With GGA-PBEsol, we obtain for Ti₅Nb₄Al (space group P4/mmm) a softest optical mode frequency at q = 0 (negative if unstable) of 42.72 cm-1. With rVV10, we obtain for PbGeCl₂I₂ (space group P1̄) a softest optical mode frequency at q = 0 (negative if unstable) of 28.76 cm-1.